First-principles data

Calculations on Cr$_{2}$Cu$_{5}$O$_{10}$ [P-1] with Boltzmann equation in r2SCAN+U (remark: without scattering by spins) yield a ratio of κ$_{ph}$ along the most conductive direction to that along the least conductive (300 K, Boltzmann equation, r²SCAN+U) of 1.90, a lowest directional κ$_{L}$ at room temperature (r2SCAN+U, phonon BTE) of 2.11 W/(m K) and an average lattice thermal conductivity at room temperature (r2SCAN+U) of 2.79 W/(m K).